Calculated properties

Formula	Space group	Method	Remark	Result
Pt₂Si	P6₃/mmc	r2SCAN	-	unit cell volume 89.93 Å³; number of atoms in the cell 6
CsAu₃S₂	P-3m1	PBEsol	-	unit cell volume (Z = 1) 170.8 Å³
MnAl₂Te₄	I-42m	r2SCANh	-	unit cell volume (14 atoms) 448.8 Å³; volume per atom 32.06 Å³
Cd3In2Al	Cmmm	r2SCAN	-	unit cell volume (Z = 2) 279.8 Å³
Cd₁₂Zn₃SnS₁₆	I-43m	r2SCANh	-	unit cell volume 1569 Å³; number of formula units Z 2
Sr₂Pt₆BSb	R-3m	r2SCAN	-	unit cell volume (hexagonal axes, 30 atoms) 580.5 Å³
h-MgO	P6₃/mmc	PBEsol	-	unit cell volume 44.23 Å³; number of atoms in the cell 4; volume per atom 11.06 Å³
TiZr₃S₄Se₄	P3m1	r2SCAN+D3(BJ)	-	unit cell volume (12 atoms) 278.2 Å³
GeSi₉C₄	Cm	GFN1-xTB (tight binding)	-	unit cell volume (28 atoms) 432.9 Å³; volume per atom 15.46 Å³
Cd₂In₆Sn₂AsP₉	C2	r2SCAN+rVV10	-	unit cell volume 1025 Å³; number of formula units Z 2
RbSeO₂F	P3₁	r2SCAN	-	unit cell volume 271.5 Å³; number of atoms in the cell 15
Zn₈S₅Se₃	P3m1	WC	-	unit cell volume 324.9 Å³; number of atoms in the cell 16
La₃Ti₃Al₂C₂	Fmmm	HSE06	-	unit cell volume (Z = 4) 830.2 Å³
BaY₂Zr	P-6m2	PBE	-	unit cell volume 136.8 Å³; number of atoms in the cell 4
NiAs-type AlAs	P63/mmc	r2SCAN	-	unit cell volume (Z = 2) 72.24 Å³
IrCu	P4/mmm	r2SCAN	-	unit cell volume 26.22 Å³; number of formula units Z 1
MgZn₃Se₄	P-43m	PBEsol+D3	-	unit cell volume 180.8 Å³; number of formula units Z 1
NaTaO3	Amm2	SevenNet-l3i5 (machine-learned potential)	-	unit cell volume (Z = 2) 126.6 Å³; volume per atom 12.66 Å³
RbMgUTe₃	P2₁/m	r2SCAN+rVV10	-	unit cell volume (Z = 2) 459.4 Å³; volume per atom 38.28 Å³
Li₆PO₅I	F-43m	HSE06	-	unit cell volume (52 atoms) 592.7 Å³
LaY₃AgAu	I4/mmm	r2SCAN	-	unit cell volume (Z = 4) 661.8 Å³
Pt7InSi2	I4/mmm	r2SCAN	-	unit cell volume 314.8 Å³; number of atoms in the cell 20
LiInSi	F-43m	PBEsol	-	unit cell volume (Z = 4) 238.0 Å³
CuTiO₃	Pnma	r2SCAN	-	unit cell volume (Z = 4) 199.3 Å³
SnNb₃S₆	P6₃22	PBE	-	unit cell volume (20 atoms) 431.0 Å³
ZnAg₃	Pm-3m	vdW-DF-cx	-	unit cell volume (4 atoms) 64.82 Å³; volume per atom 16.20 Å³
LaFeTe₃	Pm-3m	PET-OMat-S (machine-learned potential)	-	unit cell volume (Z = 1) 140.2 Å³
ZrSiC2	P63mc	PET-OMAD-S (machine-learned potential)	-	unit cell volume 105.8 Å³; number of formula units Z 2; volume per atom 13.23 Å³
γ-BaAlF₅	-	r2SCAN+rVV10	-	unit cell volume 367.1 Å³; number of atoms in the cell 28
In₃Al₂PN₃As	Pm	r2SCAN	doubtful: the cells may differ in a second way, such as a distortion that only some of them made, so their differences needn't come from the stated change	unit cell volume (Z = 2) 361.1 Å³; volume per atom 18.05 Å³
anti-Ruddlesden–Popper Ca₄As₂O	I4/mmm	r2SCAN	-	unit cell volume 316.4 Å³; number of formula units Z 2; volume per atom 22.60 Å³
Ir₃Zn	P4/mmm	SCAN+rVV10	-	unit cell volume (Z = 1) 53.96 Å³; volume per atom 13.49 Å³